Simulation summary

amorphous In73Si14W13 oxide | r²SCAN+rVV10 (remark: a learned potential made the glass) | vibrational entropy at 300 K: 2.53 k_B per atom | ZPVE: 69.4 meV per atom